First-principles data

NbFeP (P2_1/m, no. 11) by r²SCAN → net magnetic moment 0.00 μB per atom
SrPdF5 (C2/c, no. 15) by r²SCAN → net magnetic moment 0.00 μB per atom
Mn4Si7 (P-4c2) by r2SCAN+rVV10 → net magnetic moment 0.00 μB per atom
Sr2Bi2O2Te3 (C2/m, no. 12) by r2SCAN+rVV10 → net magnetic moment 0.00 μB per atom
FeNi5Zn4 (P4/mmm, no. 123) by r²SCAN → net magnetic moment 0.41 μB per atom
BeHCl (Cmc2_1, no. 36) by r2SCAN+rVV10 → net magnetic moment 0.00 μB per atom
HgVO3 (P1, no. 1) by r2SCAN+rVV10 → net magnetic moment 0.00 μB per atom
SiBr4 (Pbcn, no. 60) by r²SCAN → net magnetic moment 0.00 μB per atom
TlGdP4O12 (C2/c, no. 15) by r²SCAN → net magnetic moment 0.39 μB per atom
VSiF7 (Immm, no. 71) by r2SCAN+U+rVV10 (remark: the magnetic order is undecided) → net magnetic moment 0.22 μB per atom
Er6Pd2Al (Immm, no. 71) by r²SCAN (remark: 4f moments left out) → net magnetic moment 0.00 μB per atom
EuGdCuO4 (I4mm) by r²SCAN → net magnetic moment 0.00 μB per atom
Y3MnAl3SiGe (P-6, no. 174), spins ferromagnetic by HISS → net magnetic moment 0.38 μB per atom
Ti2TaPt (P42/mmc) by r²SCAN → net magnetic moment 0.00 μB per atom
Ni12AgSb3 (P4/mmm, no. 123) by r²SCAN → net magnetic moment 0.08 μB per atom
VPb2Cl6 (C2/m, no. 12) by LDA+U → net magnetic moment 0.33 μB per atom